First-principles data

InNbO4 [C2/m], (010) surface, ending in InNbO4 over InNbO4, from the bulk band edges by r²SCAN => E_vac − E_CBM 3.0 eV
SrAl2O4 [P63], interstitial F by r²SCAN => F binding energy (one added atom) 1.32 eV, excess volume of the cell with one added F atom over the pristine cell -2.4 Å³, ΔM_tot of the cell on adding one F atom 1 μB
HgZn₂In₄Se₉ (mercury zinc indium selenide) [C2], light: sun, lifetime: 1, gap: HSE06, bands: semilocal by a photovoltaic cell's simulation (drift-diffusion, with HSE06's gap and AMSET on r²SCAN's bands) => solar-to-electric conversion efficiency 18.5 %, V_oc under sunlight 0.97 V, short-circuit photocurrent normalised to incident solar power 235 mA/W, fill factor (FF) under sunlight 81 %
LaAsO₄ [I4₁/a], F_{O} by HSE06 => trap level E_t − E_v (1+/1-) 3.50 eV, trap depth E_c − E_t (1+/1-) 2.77 eV
MgCdSeTe [R3m], +1% biaxial strain in the (10-10) plane by PBEsol (remark: doubtful) => static k value 10
LaPO₃ [R3m] by r²SCANh => calculated energy band gap 4.7 eV
AgAlTe₂ (silver aluminum telluride) [P4̄m2] by PBEsol (remark: without LO-TO splitting) => maximum zone-center phonon frequency (no LO-TO splitting) 336 cm⁻¹
SrBiO2Br [Cmcm], at 600 K by r²SCAN => median heat-carrier speed in the least thermally conductive direction 1.3 km s⁻¹, median lifetime of the phonons responsible for heat conduction along the hardest heat-flow direction 9.5 ps
FeMoO₄F [C2/c] by HSE06 => calculated energy band gap 3.9 eV
Sr6HfO8 [Fm-3m], at 600 K by r²SCAN => median mean free path of heat-carrying phonons 20 nm, median phonon group velocity (heat-carrying modes) 3.1 km s⁻¹, median relaxation time of heat-carrying phonons 5.3 ps
Ag₂CdSnSe₃S [Cm], Neᵢ by the study of a defect (r²SCAN+rVV10, against HSE06's band edges) => mid-gap defect formation energy in the most favourable chemical-potential limit 0.73 eV, interstitial formation energy at mid-gap (elemental reference) 0.73 eV
sulvanite-type Cu₃VTe₄, at 300 K by r²SCAN+rVV10 => percentage ratio of third-order to harmonic forces under classical thermal sampling 20, percent of heat-carrying phonon scattering due to four-phonon processes 12, percent of lattice heat conduction due to interband phonon tunneling 1